DFT results

At the r2SCAN level, NaAmTiO4 in P2_1/m, no. 11 shows a ΔHf of -3.02 eV per atom.

At the HSE06 level, SrMg2N2 in P6_3/mmc, no. 194 shows a magnetization M of 0.00 Bohr magnetons per atom.

According to PBEsol, the (110) surface of MoFe4 in I4/m (13.5 Å film) has a density of states within about 0.2 eV of the Fermi energy of 0.855 states/eV per atom, a spin polarization near EF of -6.18 % and a maximum atom-resolved spin moment of 2.552 Bohr magnetons.

At the r2SCAN level, Ga4Zr3O12 in C2/m, no. 12 shows a ΔHf of -2.80 eV per atom.

At the r²SCAN with HSE06 band edges level, crystalline PdW deposited on a-ZrO2, with 2 interfacial O atoms per nm² (remark: a learned potential made the glass; doubtful) shows a Schottky barrier height for holes of 3.532 eV.

At the r²SCAN+D3(BJ)-ATM level, Si substituting for As in Sc4AsTe3 in Cmmm (1 in 4) shows a substitution energy E_sub of 1.32 eV.

According to r2SCAN, the (001) surface of Hf7ZrO16 in I-4m2 (ending in 4 O over 4 Hf, from the bulk band edges) has a surface ionisation energy of 8.34 eV.

According to r2SCAN, PbSnO3 in Fd-3m has a reflectance trough wavelength of 740 nm and a reflectance at the dip of 13 %.

At the r2SCAN level, LuWO4Cl in P-1, no. 2 shows a main component Vzz of the EFG tensor at Lu of -11.1 ×10²¹ V/m², a η of the EFG at Lu of 0.45, a magnitude of CQ(Lu) of 935 MHz, a highest Lu NQR frequency of 196 MHz, a main component Vzz of the EFG tensor at W of 8.73 ×10²¹ V/m² and a η of the EFG at W of 0.79.

At the TASK level, tialite (aluminum titanate) shows a computed lowest direct bandgap of 4.059 eV.

According to r2SCAN, Pd4Al3 in Immm has a mean atomic volume of 14.6 Å3/atom.

At the r2SCAN level, La12SnSi5 in Immm, no. 71 shows an average net Bader charge per La atom of 0.87 e, an average net Bader charge per Sn atom of -2.06 e and an average net Bader charge per Si atom of -1.67 e.

According to HSEsol, AgNi3Cu2 in P-3m1, no. 164 (with the lattice vectors of CoNi3Cu2) has a computed electronic band gap of 0.00 eV.

According to r²SCAN+rVV10, K6AtCl5 in C2/m, no. 12 has a main component Vzz of the EFG tensor at At of -2.01 ×10²¹ V/m² and a η of the EFG at At of 0.19.

According to r²SCAN+U, RbBa2Ni2F11 in I4/mmm, no. 139 has a main component Vzz of the EFG tensor at Rb of -1.66 ×10²¹ V/m², a η of the EFG at Rb of 0.00, a magnitude of CQ(Rb) of 5.36 MHz, a highest Rb NQR frequency of 2.68 MHz, a main component Vzz of the EFG tensor at Ba of -3.00 ×10²¹ V/m² and a η of the EFG at Ba of 0.00.

At the r²SCAN+U level, Ba2CuMgV2F14 in C2/c, no. 15 shows a ΔHf of -3.41 eV per atom.

At the r2SCAN level, the (11-20) facet of Fe3CoNi in R3m, no. 160 (slab thickness = 4.9 Å) (remark: not the ground state) shows a work function of 4.16 eV.

At the HSE06 level, BaMoF7 in P2_1/c, no. 14 shows a computed minimum direct band gap of 2.36 eV.

According to r²SCAN+rVV10 shifted to the HSE06 gap, Tl2InGaBr4 in P2/m, no. 10 has a computed absorption onset relative to the band gap of 0.13 eV, an energy at which direct absorption first reaches 10 per micrometre of 3.12 eV, a direct-transition absorption coefficient α(589 nm) of 1.5 per μm and a photovoltaic efficiency limit of a 0.5 μm film from direct optical transitions of 20.5 %.

At the r²SCAN+SOC level, CuCr2Te4 in Fd-3m, no. 227 shows a Cu orbital moment for magnetization along the a axis of 0.009 Bohr magnetons, a Cr orbital moment for magnetization along the a axis of 0.009 Bohr magnetons and a Te orbital moment for magnetization along the a axis of 0.005 Bohr magnetons.

According to r2SCAN, CuNbO3 in Pnma has a magnitude of CQ(Nb) of 24.5 MHz and a highest Nb NQR frequency of 3.96 MHz.

At the r²SCAN+U+rVV10 level, Co2B6O9ClF2(NO3) in R-3, no. 148 (remark: the magnetic order is undecided) shows a largest local moment of 2.65 Bohr magnetons, a saturation magnetic polarisation Js of 0.29 T and an E(lowest non-FM order) − E(FM) of 0.0 meV per magnetic atom.

At the PBEsol level, a (010) film of TiNiCu2 (~8 Å thick, indexed on the ordered crystal's axes, outermost Cu replaced by Co) shows a mean nearest-neighbor separation of 2.323 Å, a vertical height h between the lowest and highest atoms of 5.915 Å and a nearest-neighbor distance between a substituted site and the rest of the film of 2.252 Å.

According to r²SCAN+U, Rb4CuZn3F12 in I4/mmm, no. 139 has a number of electrons in occupied 4p states per Rb atom of 6.0, a centre of gravity of the occupied Rb 4p states with respect to the top of the valence band of -8.08 eV, a number of electrons in occupied 3d states per Cu atom of 9.1, a centre of gravity of the occupied Cu 3d states with respect to the top of the valence band of -3.42 eV, a number of electrons in occupied 3d states per Zn atom of 10 and a centre of gravity of the occupied Zn 3d states with respect to the top of the valence band of -3.87 eV.